Computed values

At the r²SCAN level, α'-Sr2SiO4 (Pnma) shows a percent change in lattice parameter a per 1% change in volume of 0.24, an axial strain ε_b (%) at a volume strain of 1% of 0.37 and a Δc/c (%) per 1% ΔV/V of 0.39.
According to HISS, Mn2YBiO6 (R3) (on the lattice of Mg2YBiO6) has a computed band gap of 2.4 eV.
According to r²SCAN, Zr4Sn2CN (P-3m1) has an unsigned quadrupole coupling constant (QCC) of N of 0.069 MHz and a highest nuclear quadrupole resonance frequency of nitrogen of 0.052 MHz.
According to PET-OMat-S (machine-learned potential), ordered Ba0.5Sr0.5MgSi0.25Ge0.75 (I4mm) has an arithmetic mean of the Voigt and Reuss shear moduli of 26.02 GPa, a Young's modulus E in the Hill approximation of 62.59 GPa, a highest zone-center phonon frequency of the computed cell of 268.7 cm-1, an energy of mixing ΔE_mix (reference states: BaSrMg2Si2 and BaSrMg2Ge2, both in space group P4mm) of 0.312 meV atom⁻¹, a Poisson's ratio (Voigt–Reuss–Hill average) of 0.203 and a polycrystalline longitudinal sound velocity of 4.216 km/s.
According to r²SCAN, Rh2MnHf (P4/mmm) has an average Hf Bader charge of 1.69 e, an average Mn Bader charge of 0.71 e and an average Rh Bader charge of -1.20 e.
At the PBEsol level, IrMn7 (Fm-3m) shows an average DOS within approximately ±0.2 eV of the Fermi level of 1.515 states/eV per atom and a maximum spin magnetic moment on a single atom of 0.000 Bohr magnetons.
At the HISS level, YSc3In2N6 (P3m1) shows a K_0 of 212 GPa.
According to r2SCAN+rVV10, ordered Hf0.5Zr0.5O2 (P-4m2) has a density ρ of 8.33 g/cm^3, an E_hull (compound itself excluded from the hull) of 32 meV atom⁻¹ and a cohesive energy of 7.81 eV atom⁻¹.
At the HSE06 level, a random alloy of Sr0.5Ba0.5Bi2Ta2O9 (I4/mmm) (remark: The cell didn't keep the structure that is given, since the atoms of one kind of site moved 0.47 Å together, so its values are those of a distorted form) shows a computed electronic band gap E_g with SOC included of 3.33 eV and a computed lowest direct bandgap of 3.88 eV.
According to MACE-MPA-0 (machine-learned potential), Al8Pt3Ni (Pm-3m) has a polycrystalline longitudinal sound velocity of 4.882 km/s, a v_t (polycrystal) of 2.405 km/s and a Θ_D (elastic) of 313.2 K.
According to SCAN, ordered Cs0.5K0.5HCl2 (I422) (remark: doubtful) has a hole effective mass (harmonic mean over directions) of 1.391 m0.
According to r²SCAN, Tl2P2S6 (Immm) has an RMS atomic displacement (S, a axis, 298 K) of 0.174 Å, an RMS atomic displacement (S, b axis, 298 K) of 0.173 Å and a root mean square atomic displacement (S, ∥ c, 298 K) of 0.158 Å.
At the SG4 level, InPtCu2 (I4/mmm) shows an enthalpy of formation of -0.2 eV atom⁻¹.
According to r2SCAN+rVV10, CsKZrS3 (C2/c) has an energy above the convex hull of 22 meV atom⁻¹, a cohesive energy of 4.56 eV atom⁻¹ and a density ρ of 3.21 g/cm^3.
According to r2SCAN+rVV10, PdTiSi (P-6m2) has an enthalpy of formation of -0.8 eV atom⁻¹.
At the r2SCAN and r2SCAN+rVV10 level, CdC2H3PO3·H2O (Pmn21) shows a largest linear electro-optic coefficient of 1.79 pm/V, a (n³r)_max of 9.09 pm/V and a maximum electro-optic figure of merit n³r/ε (ε along the field) of 1.57 pm/V.
At the r2SCAN+U+rVV10 level, RbCdFeCl5 (C2/c) shows a principal component of the electric field gradient at the rubidium site of 3.96 ×10²¹ V/m², an electric field gradient asymmetry η at the rubidium nucleus of 0.19, an unsigned quadrupole coupling constant (QCC) of Rb of 12.8 MHz, a highest nuclear quadrupole resonance frequency of rubidium of 6.43 MHz, a principal component of the electric field gradient at the cadmium site of -8.83 ×10²¹ V/m² and an electric field gradient asymmetry η at the cadmium nucleus of 0.59.
At the HSE06 level, Ag2Mn2AsS6 (C2/m) (spin-unpolarized) (remark: doubtful: it includes the strain energy of another functional's geometry) shows a ΔE vs. FM start of 1427 meV per Mn atom.
According to r2SCAN+rVV10, Sn(100) on Nb2O5(111) (B-type pentoxide structure) has an interface spacing of 2.29 Å.
At the r2SCAN with HSE06 band edges level, a native As interstitial in Zn3LaAs3 (Pnma) (at the chemical potential limit most favorable to the defect) shows a formation energy at the VBM for charge state +1 of 1.87 eV and a formation energy at the VBM for charge state -1 of 2.50 eV.
According to r2SCAN+rVV10, AgHIBr (R3m) has an energy offset between the first and second valence bands of 0.00 eV.
According to r2SCAN+rVV10, bcc chromium(100) on cubic indium antimonide (100) has a minimum distance across the interface d_min of 2.63 Å and an interface dipole of -0.17 eV.
According to r²SCAN, YMg2Ga (P4/mmm) has a volume of 22 A^3/atom.
According to PET-MAD-S 1.6 (machine-learned potential), PtMgTe (F-43m) has a polycrystalline longitudinal sound velocity of 3.805 km/s, a v_t (polycrystal) of 1.774 km/s and a Θ_D (elastic) of 213.5 K.
At the PBEsol with spin–orbit coupling level, OsScGe (P-62m) shows an energy below which phonons contribute half of the electrical resistivity at 77 K of 14 meV.
At the r²SCAN level, In8Sn3 (C2/m) shows a computed band gap of 0.0 eV.
At the r2SCAN+rVV10 level, PuLiCsSe3 (Cmcm) shows a magnetic moment per atom of 0.0 μ_B/atom.
According to HSE06, ordered MgGeSb0.5P1.5 (C2) has a computed lowest direct bandgap of 1.62 eV.
At the r2SCAN+rVV10 with HSE06 band edges level, Tm on Mo's site in MoSeS (P-3m1) (remark: further charges may be stable) shows a zero-phonon line energy E_ZPL for capture of an electron by the defect with charge 0 of 1.01 eV, a structural relaxation energy after a defect of charge 0 captures an electron of 0.03 eV, an emission peak energy for radiative electron capture in charge state 0 of 0.98 eV and a 300 K emission peak width (FWHM) for capture of a CBM electron by the 0 charge state of 0.10 eV.
According to r²SCAN, PtHf2N (Cmcm) has a ρλ along the worst axis of 20.9 ×10⁻¹⁶ Ω m².
According to r²SCAN, Mg3P2 (Ia-3) has an energy above the convex hull of 0.0 meV atom⁻¹, a cohesive energy of 3.20 eV atom⁻¹ and a density ρ of 2.07 g/cm^3. In experiments on it, the density is 2.055 g/cm³.
According to MS-PBEl, Rh5La2B4 (Fmmm) (remark: doubtful: it includes the strain energy of another functional's geometry) has an enthalpy of formation of -0.7 eV atom⁻¹.